Simulation summary

SevenNet-l3i5 (machine-learned potential) predicts that spinel Sn$_{3}$N$_{4}$ [Fd$\bar{3}$m, #227] has a volume of the conventional unit cell of 764.4 Å³ and a number of formula units Z of 8.
PBEsol gives YNi [P6$_{3}$/mmc, #194] a unit cell volume of 80.13 Å³, a number of formula units Z of 2 and a volume per atom of 20.03 Å³.
SevenNet-l3i5 (machine-learned potential) gives KHS [Cmcm, #63] a volume of the unit cell of 285.0 Å³ and a number of atoms in the cell of 12.
PET-OMAD-S (machine-learned potential) gives ScAlGaN$_{3}$ [P3m1, #156] a volume of the unit cell (6 atoms) of 57.78 Å³.
r2SCAN+rVV10 gives Sr$_{3}$Bi$_{2}$Si$_{3}$S$_{12}$ [Ia$\bar{3}$d, #230] a conventional cell volume (160 atoms) of 3874 Å³ and a volume per atom of 24.21 Å³.
r2SCAN+rVV10 gives Mn$_{4}$Rh$_{4}$Bi$_{3}$Sb [P$\bar{4}$3m, #215] a unit cell volume (12 atoms) of 237.1 Å³.
MACE-MPA-0 (machine-learned potential) gives MgMnZn2N [P4/mmm] (remark: not the ground state) a cell volume V of 69.70 Å³ and a number of atoms in the cell of 5.
LDA predicts that LaPt2As2 [I4/mmm] has a conventional cell volume (10 atoms) of 194.5 Å³.